Calculated properties

DFT (PBEsol) predicts that Mn3FeRu12 (space group Im-3m) has a density of states within about 0.4 eV of the Fermi energy of 1.050 states/eV per atom and a spin polarization ratio near the Fermi energy of 2.04 %.
HISS gives Ni3Zn3Si (space group R-3m) (remark: doubtful) a density of states within about 0.2 eV of the Fermi energy of 0.302 states/eV per atom.
RPA+ on HSE06's orbitals gives diffusion of interstitial Ag in rhombohedral lanthanum aluminate (charge state +1) (remark: this method missed its lab check) a three-dimensional diffusion barrier of 1.39 eV.
r2SCAN, without spin-orbit coupling, over all directions predicts that Bi3W2SbO12 (space group P1) has a CBM effective mass of 1.63 m_0.